DFT results

r2SCAN+D4 predicts that diarsenic tritelluride [#161] has a shear modulus of 5 GPa and a Young's modulus of 14 GPa.
r2SCAN+rVV10 predicts that La₃GaSe₂ [#71] has a shear modulus of 35.3 GPa, a Young's modulus of 89.6 GPa, a Poisson ratio of 0.27, a density of 6.11 g/cm³, a hydrostatic bulk modulus of 64.8 GPa and a universal anisotropy index of 1.9.